## Ti4WIr5 in P4/mmm
r2SCAN meta-GGA results
shear modulus of elasticity: 102 GPa
Young modulus: 272 GPa
Poisson's coefficient ν: 0.33
density: 14.9 g/cm³
B: 266 GPa
A_U: 0.44

## rhombohedral perovskite LaAlO3, Hf(Al)–Si(Al)
HSE06 hybrid DFT results
remark: shallow levels aren't counted
only stable charge state: 2 e

## LiSrBO3 in P21/c
HSE06 hybrid DFT results
calculated direct band gap: 6.49 eV
calculated energy gap including spin-orbit interaction: 6.23 eV
expt.: LiSrBO3 (P21/c): optical gap = 5.81 eV (powder, sol-gel phosphor host, Gd-doped samples studied, diffuse reflectance)

## ordered Si0.5Ge0.5 in Imm2
HSE03+SOC results
calculated band-gap energy: 0.88 eV
expt.: Si0.5Ge0.5 (alloy, amorphous): optical gap = 1.43 eV (film, hydrogenated a-Si,Ge:H, about 50 at.% Ge, magnetron sputtered, Tauc plot)

## Ba2MgAsP in Cmc21, conduction-band electrons
r2SCAN + SOC results
maximum PF/τ at 300 K: 4.8 ×10¹⁰ W/(m K² s)
maximum PF/τ at 600 K: 16 ×10¹⁰ W/(m K² s)
maximum PF/τ at 900 K: 30 ×10¹⁰ W/(m K² s)

## CoMn3N4 in Pm-3m
r2SCAN meta-GGA results
magnetic moment: 0.34 μB per atom

## CuZn2F8 in C2/m
r2SCAN meta-GGA results
√⟨u_a²⟩ of Cu at 298 K: 0.087 angstrom
rms displacement u_rms of Cu along [010] at T = 298 K: 0.072 angstrom
rms displacement of Cu along c at 298 K: 0.097 angstrom
√⟨u_a²⟩ of Zn at 298 K: 0.093 angstrom
rms displacement u_rms of Zn along [010] at T = 298 K: 0.082 angstrom
rms displacement of Zn along c at 298 K: 0.126 angstrom

## TiMoS4 in Cm, sheet, 2 layers
r2SCAN+D3(BJ) results
cleaving energy: 0.46 J/m²

## K2RhF6 in P-3m1
r2SCAN meta-GGA results
remark: elastically unstable
elastic constant C11: 36.3 GPa
elastic constant C12: 56.7 GPa
elastic constant C13: 18.8 GPa
elastic constant C33: 49.3 GPa
elastic constant C44: 12.3 GPa
elastic constant C14: -3.1 GPa

## K3CrH6 in Fm-3m
DFT (PBEsol) results
lowest zone-center optical phonon frequency (negative if imaginary): 15.12 cm-1

## PbS in Cmcm
r2SCAN+rVV10 results
formation enthalpy: -0.65 eV/atom
expt.: PbS (cubic, Fm-3m): formation enthalpy = -98.3 kJ/mol (298 K)

## Cd4BeSe5 in I-4, F on Se's site, site 8g at 0.09 0.82 0.78
r2SCAN+rVV10 with HSE06 band edges results
transition level (+1/−1) above E_v: 1.41 eV
transition level (+1/−1) below E_c: 0.56 eV

## YPtAl3 in P21/m
r2SCAN meta-GGA results
mean Y Bader volume: 17.0 Å³
mean Pt Bader volume: 35.6 Å³
mean Al Bader volume: 13.7 Å³

## Mo3Te2Se4 in P-6m2
r2SCAN+rVV10 results
energy above the convex hull: 37 meV per atom
energy of cohesion: 4.33 eV/atom
density: 6.93 g/cm³
formation energy with SOC: -0.563 eV/atom

## Na2LiTlCl6 in R3
r2SCAN + SOC results
valence-band spin splitting: 4 meV
conduction-band spin splitting Δ_c: 0.00 meV

## RbPuBr5 in C2/c
r2SCAN+rVV10 results
m_e* (DOS): 9.1 mₑ
electron effective density of states (Nc) at 300 K: 6.8e+20 cm^-3
energy distance to the next-lowest conduction band with the same spin orientation: 0.00 eV
m_h: 6.7 mₑ
hole density-of-states effective mass: 9.4 mₑ
valence-band effective DOS at 300 K: 7.2e+20 cm^-3

## amorphous La2O3, interstitial Ag
HSE06 hybrid DFT results
remark: this method missed its lab check; a learned potential made the glass; often inside a band
trap level σ over sites (vertical transition +2 → +3, energies from E_v): 0.23 eV

## Pd2ZnAl4 in P4/mmm
r2SCAN meta-GGA results
average Bader charge of Pd: -3.05 e
average Bader charge of Zn: -0.23 e
average Bader charge of Al: 1.58 e

## ordered Na0.5Li1.5Si3 in Pnma, mobile holes (h⁺)
HSE06 + SOC results
absolute Seebeck coefficient S(T = 900 K) at doping level N = 1e+19 cm⁻³: 190 uV/K
absolute Seebeck coefficient S(T = 900 K) at doping level N = 1e+20 cm⁻³: 173 uV/K
absolute Seebeck coefficient S(T = 900 K) at doping level N = 1e+21 cm⁻³: 53 uV/K

## Rb2CaVF6 in Fm-3m
r2SCAN+U results
formation enthalpy: -3.41 eV/atom

## C15H12Cl2N2O2 in P-1
r2SCAN+rVV10 results
m_e* (DOS): 13 mₑ
electron effective density of states (Nc) at 300 K: 1.2e+21 cm^-3
E_CB2 − E_CB1: 0.01 eV
m_h: 16 mₑ
hole density-of-states effective mass: 9.0 mₑ
valence-band effective DOS at 300 K: 6.8e+20 cm^-3

## cubic KHgF3(110)/tetragonal hafnium oxide (100) heterojunction
r2SCAN+rVV10 with HSE06 band edges results
valence band discontinuity ΔE_v (positive if higher in KHgF3): 0.57 eV
conduction band discontinuity ΔE_c (positive if higher in KHgF3): -3.56 eV

## α-Bi2O2(SeO3) in Aem2, electrons
HSE06 + SOC results
absolute Seebeck coefficient S(T = 900 K) at doping level N = 1e+18 cm⁻³: -679 uV/K
absolute Seebeck coefficient S(T = 900 K) at doping level N = 1e+19 cm⁻³: -480 uV/K
absolute Seebeck coefficient S(T = 900 K) at doping level N = 1e+20 cm⁻³: -284 uV/K
absolute Seebeck coefficient S(T = 900 K) at doping level N = 1e+21 cm⁻³: -97 uV/K

## Tb6Mn23 in Fm-3m
r2SCAN meta-GGA results
interstitial electron count per f.u.: 0.19